Simulation summary

Within r2SCAN, Ra3CaSn2O6 (space group P-3m1) is found to have a field gradient Vzz (Ca) of -1.15 ×10²¹ V/m², a field gradient's asymmetry (Ca) of 0.00, a quadrupole coupling size (Ca) of 1.14 MHz, a highest NQR line (Ca) of 0.243 MHz, a field gradient Vzz (Sn) of -24.4 ×10²¹ V/m² and a field gradient's asymmetry (Sn) of 0.00. PtGaSi (space group P4/nmm) was studied in r2SCAN, where its field gradient Vzz (Ga) equals -0.56 ×10²¹ V/m², its field gradient's asymmetry (Ga) equals 0.00, its quadrupole coupling size (Ga) equals 2.31 MHz, its highest NQR line (Ga) equals 1.16 MHz and its field gradient's asymmetry (Si) equals 0.00. Within r2SCAN, YPt7Sn2P2 (space group I4/mmm) is found to have a field gradient Vzz (Y) of -1.61 ×10²¹ V/m², a field gradient's asymmetry (Y) of 0.00, a field gradient Vzz (Sn) of -4.46 ×10²¹ V/m², a field gradient's asymmetry (Sn) of 0.00, a field gradient Vzz (P) of -3.30 ×10²¹ V/m² and a field gradient's asymmetry (P) of 0.00. Within r2SCAN, IrZn3 (space group P63/mmc) is found to have a field gradient Vzz (Zn) of 3.12 ×10²¹ V/m², a field gradient's asymmetry (Zn) of 0.56, a quadrupole coupling size (Zn) of 9.21 MHz and a highest NQR line (Zn) of 2.62 MHz. Within r2SCAN, CaAuInGa (space group C2/m) is found to have a field gradient Vzz (Ca) of 1.82 ×10²¹ V/m², a field gradient's asymmetry (Ca) of 0.67, a quadrupole coupling size (Ca) of 1.80 MHz, a highest NQR line (Ca) of 0.366 MHz, a field gradient Vzz (In) of -6.11 ×10²¹ V/m² and a field gradient's asymmetry (In) of 0.29. Zr3Co2Si7 (space group P2/m) was studied in r2SCAN, where its field gradient Vzz (Co) equals -1.65 ×10²¹ V/m², its field gradient's asymmetry (Co) equals 0.35, its quadrupole coupling size (Co) equals 16.7 MHz and its highest NQR line (Co) equals 3.54 MHz. CsLaTe4 (space group P4/nbm) was studied in r2SCAN+rVV10, where its field gradient Vzz (Cs) equals -5.25 ×10²¹ V/m², its field gradient's asymmetry (Cs) equals 0.00, its quadrupole coupling size (Cs) equals 0.436 MHz, its highest NQR line (Cs) equals 0.093 MHz, its field gradient Vzz (La) equals 2.01 ×10²¹ V/m² and its field gradient's asymmetry (La) equals 0.00. Within r2SCAN, Ba5V3O12F (space group P6_3/m) is found to have a field gradient Vzz (V) of -2.04 ×10²¹ V/m², a field gradient's asymmetry (V) of 0.14, a quadrupole coupling size (V) of 2.56 MHz, a highest NQR line (V) of 0.548 MHz, a field gradient Vzz (F) of -0.23 ×10²¹ V/m² and a field gradient's asymmetry (F) of 0.00. Within r2SCAN+rVV10, Li2Ba3Cd2As4 (space group P-3m1) is found to have a field gradient Vzz (Li) of 0.35 ×10²¹ V/m², a field gradient's asymmetry (Li) of 0.00, a quadrupole coupling size (Li) of 0.341 MHz, a highest NQR line (Li) of 0.170 MHz, a field gradient Vzz (Cd) of 1.20 ×10²¹ V/m² and a field gradient's asymmetry (Cd) of 0.00. K2(PF6)F2 (space group C2/m) was studied in r2SCAN, where its field gradient Vzz (K) equals -2.22 ×10²¹ V/m², its field gradient's asymmetry (K) equals 0.70, its quadrupole coupling size (K) equals 3.23 MHz, its highest NQR line (K) equals 1.74 MHz, its field gradient Vzz (P) equals -1.05 ×10²¹ V/m² and its field gradient's asymmetry (P) equals 0.07. Within r2SCAN, PdPtB (space group Fdd2) is found to have a field gradient Vzz (Pd) of -2.44 ×10²¹ V/m², a field gradient's asymmetry (Pd) of 0.56, a quadrupole coupling size (Pd) of 38.9 MHz, a highest NQR line (Pd) of 11.1 MHz, a field gradient Vzz (B) of -0.49 ×10²¹ V/m² and a field gradient's asymmetry (B) of 0.80. C7H7BrN2O (space group P-1) was studied in r2SCAN+rVV10, where its field gradient Vzz (O) equals -14.9 ×10²¹ V/m², its field gradient's asymmetry (O) equals 0.08, its quadrupole coupling size (O) equals 9.20 MHz, its highest NQR line (O) equals 2.76 MHz, its field gradient Vzz (Br) equals 4.79 ×10²¹ V/m² and its field gradient's asymmetry (Br) equals 0.60. C12H18Cl3NO2Si2Ti (space group P-1) was studied in r2SCAN+rVV10, where its field gradient Vzz (N) equals 1.73 ×10²¹ V/m², its field gradient's asymmetry (N) equals 0.58, its quadrupole coupling size (N) equals 0.855 MHz, its highest NQR line (N) equals 0.764 MHz, its field gradient Vzz (Ti) equals 5.67 ×10²¹ V/m² and its field gradient's asymmetry (Ti) equals 0.92. Within r2SCAN, MgZrZn6 (space group Amm2) is found to have a field gradient Vzz (Mg) of 1.11 ×10²¹ V/m², a field gradient's asymmetry (Mg) of 0.23, a quadrupole coupling size (Mg) of 5.36 MHz, a highest NQR line (Mg) of 1.59 MHz, a field gradient Vzz (Zr) of 2.63 ×10²¹ V/m² and a field gradient's asymmetry (Zr) of 0.56. zinc cyanamide (space group I-42d) was studied in r2SCAN, where its field gradient Vzz (Zn) equals -2.67 ×10²¹ V/m², its field gradient's asymmetry (Zn) equals 0.85, its quadrupole coupling size (Zn) equals 7.86 MHz, its highest NQR line (Zn) equals 2.13 MHz, its field gradient Vzz (C) equals -4.09 ×10²¹ V/m² and its field gradient's asymmetry (C) equals 0.04. SrCa4O5 (space group C2/m) was studied in r2SCAN, where its field gradient Vzz (Sr) equals 3.00 ×10²¹ V/m², its field gradient's asymmetry (Sr) equals 0.56, its quadrupole coupling size (Sr) equals 22.1 MHz and its highest NQR line (Sr) equals 3.59 MHz. Within r2SCAN+rVV10, BI3 (space group P63/m) is found to have a field gradient Vzz (B) of 2.13 ×10²¹ V/m², a field gradient's asymmetry (B) of 0.00, a quadrupole coupling size (B) of 2.09 MHz, a highest NQR line (B) of 1.04 MHz, a field gradient Vzz (I) of 69.4 ×10²¹ V/m² and a field gradient's asymmetry (I) of 0.48. Within r2SCAN+rVV10, Sc6Bi3Sb2Te (space group C2/m) is found to have a field gradient Vzz (Sb) of -0.45 ×10²¹ V/m², a field gradient's asymmetry (Sb) of 0.29, a quadrupole coupling size (Sb) of 5.91 MHz, a highest NQR line (Sb) of 1.74 MHz, a field gradient Vzz (Te) of -1.13 ×10²¹ V/m² and a field gradient's asymmetry (Te) of 0.71. BaSrInSn (space group Amm2) was studied in r2SCAN, where its field gradient Vzz (Sn) equals 8.32 ×10²¹ V/m² and its field gradient's asymmetry (Sn) equals 0.66. Within r2SCAN, YPdIn (space group Pnma) is found to have a field gradient Vzz (In) of 10.1 ×10²¹ V/m², a field gradient's asymmetry (In) of 0.63, a quadrupole coupling size (In) of 189 MHz and a highest NQR line (In) of 30.4 MHz. Within r2SCAN+rVV10, NiVSe4 (space group Cm) is found to have a field gradient Vzz (Ni) of -1.57 ×10²¹ V/m², a field gradient's asymmetry (Ni) of 0.55, a quadrupole coupling size (Ni) of 6.17 MHz, a highest NQR line (Ni) of 3.24 MHz, a field gradient Vzz (V) of 3.30 ×10²¹ V/m² and a field gradient's asymmetry (V) of 0.48. NiScTeO6 (space group P42nm) was studied in r2SCAN+U, where its field gradient Vzz (Ni) equals -8.90 ×10²¹ V/m², its field gradient's asymmetry (Ni) equals 0.84, its quadrupole coupling size (Ni) equals 34.9 MHz, its highest NQR line (Ni) equals 19.4 MHz, its field gradient Vzz (Sc) equals -2.97 ×10²¹ V/m² and its field gradient's asymmetry (Sc) equals 0.19. Within r2SCAN+rVV10, SiP2Se6 (space group R3) is found to have a field gradient Vzz (Si) of -0.19 ×10²¹ V/m² and a field gradient's asymmetry (Si) of 0.00. Within r2SCAN, Tb2Pd2Sn (space group P4/mbm) is found to have a field gradient Vzz (Pd) of 13.2 ×10²¹ V/m², a field gradient's asymmetry (Pd) of 0.00, a quadrupole coupling size (Pd) of 210 MHz, a highest NQR line (Pd) of 63.1 MHz, a field gradient Vzz (Sn) of 8.88 ×10²¹ V/m² and a field gradient's asymmetry (Sn) of 0.00.